First-principles data

| formula | symmetry | theory | result |
|---|---|---|---|
| BeCd3Te3S | Cm, monoclinic | r²SCAN | unit cell volume (Z = 2) 463.1 Å³ |
| La2WO6 | I41/acd | HSE | cell volume V 1082 Å³; number of formula units Z 8 |
| La2NiO4 | P42/ncm | r2SCAN+U | cell volume (28 atoms) 382.8 Å³; volume per atom 13.67 Å³ |
| SnTaGe2 | Pmc21 | HSE12 | volume of the conventional unit cell 174.9 Å³; number of formula units Z 2 |
| MnCo2AuN | P4/mmm | optPBE-vdW | unit cell volume (Z = 1) 58.99 Å³ |
| La2Mg4NiPd | Amm2, orthorhombic | r²SCAN | unit cell volume 369.4 Å³; number of atoms in the cell 16; volume per atom 23.09 Å³ |
| BiCuSe2 | Pnma, orthorhombic | r2SCAN+rVV10 | unit cell volume (16 atoms) 393.0 Å³ |
| MnWO4(SeO3) | P-3, trigonal | r2SCAN+U+rVV10 | volume of the conventional unit cell (60 atoms) 759.6 Å³; volume per atom 12.66 Å³ |